DFT results

trigonal Cr₂Se₃S (space group P3m1, No. 156) by r²SCAN+rVV10 → formation energy per atom -0.58 eV/atom
orthorhombic V₂TiReS₈ (space group Pmm2, No. 25) by r²SCAN+D3(BJ) → formation energy per atom -1.11 eV/atom
orthorhombic HfNb₅ (space group Cmmm, No. 65) by r2SCAN → formation energy per atom 0.04 eV/atom
hexagonal AlB₅N₄P₂ (space group P6̄m2, No. 187) by RPA@r²SCAN → formation energy per atom -0.07 eV/atom
trigonal TlCaMnCl₆ (space group P3̄, No. 147) by r²SCAN+U+rVV10 → formation energy per atom -1.73 eV/atom
orthorhombic Cs₂Pb₂I₅Br (space group Amm2, No. 38) by r²SCAN+rVV10 → formation energy per atom -1.21 eV/atom
hexagonal LaNi₂Pd₃ (space group P6/mmm, No. 191) by r2SCAN → formation energy per atom -0.43 eV/atom
cubic CaAg₃Ni₄O₁₂ (space group Im3̄, No. 204) by r²SCAN+U → formation energy per atom -0.90 eV/atom